| formula | symmetry | system | functional | result |
|---|---|---|---|---|
| AlxGa1−xSb (x = 0.25)/InAs heterostructure on a (001) InAs substrate | - | - | HSE06+SOC | conduction band offset (InAs relative to Al0.25Ga0.75Sb) -1.109 eV; valence band offset (Al0.25Ga0.75Sb relative to InAs) 0.511 eV; calculated bandgap of Al0.25Ga0.75Sb 0.898 eV; calculated bandgap of InAs 0.300 eV |
| ZnNiVO4 | C2221 | - | HSE06 hybrid DFT | maximum magnitude of the atomic-sphere moment μ(Ni) 1.69 Bohr magnetons; maximum magnitude of the atomic-sphere moment μ(V) 0.79 Bohr magnetons |
| SrAu2O4 | No. 88 | Co atom occupying a Sr lattice site, assuming phase equilibrium with the bulk decomposition products | r2SCAN with HSE06 band edges | formation energy at the VBM for charge state +1 2.96 eV; formation energy at the VBM for charge state 0 3.81 eV; formation energy at the VBM for charge state -1 7.11 eV |
| Y5CoTe4 | No. 87 | - | r2SCAN+rVV10 | average Bader charge of Y 1.61 e; average Bader charge of Co -2.43 e; average Bader charge of Te -1.41 e |
| La4Zn3Sb8 | No. 121 | - | r2SCAN+rVV10 | shear modulus μ 35.7 GPa; elastic modulus (E) 89.7 GPa; lateral contraction ratio ν 0.26; calculated density 7.00 g/cm^3; bulk modulus 59.9 GPa; AU 0.45 |
| BaCaCuGe2Si | No. 69 | - | r2SCAN meta-GGA | interband part of Im ε(ω) at a photon energy of 3 eV 14; interband part of Im ε(ω) at a photon energy of 5 eV 7.2 |
| MoxIr1−xO2 (x = 0.5) | No. 136 | random alloy | r2SCAN+U | average volume per atom 11.1 A^3/atom |
| KY2CuO4 | P-3m1 | - | r2SCAN+U | calculated density 4.56 g/cm^3; E_compound − E_competing phases 27 meV per atom |
| AuSCl3 | No. 15 | - | r2SCAN+rVV10 | distance to the convex hull 87 meV per atom; atomization energy per atom 2.46 eV atom⁻¹; calculated density 3.81 g/cm^3; energy of formation including the spin-orbit interaction -0.292 eV atom⁻¹ |
| Pt3SSe2Te3 | P3m1 | +3% uniaxial strain along [1-100] | rVV10 | wavenumber of the lowest-lying optical phonon at the Brillouin zone centre (negative if imaginary) 26.51 cm⁻¹ |
| Li2FeV(PO4)2 | No. 11 | - | r2SCAN+U shifted to the HSE06 gap | 589 nm refractive index for polarization 10° off the c-axis 1.71; refractive index nb at 589 nm 1.72; principal refractive index at 589 nm (10° from a) 1.74 |
| SrNi2Fe(PO4)3 | No. 74 | T/K = 600 | r2SCAN+U | intragranular κ_lat along the a axis (grain size 100 nm) 2.0 W/m-K; κL along b in a single 100 nm grain 2.0 W/m-K; κL ∥ c (within one 100 nm grain) 2.5 W/m-K |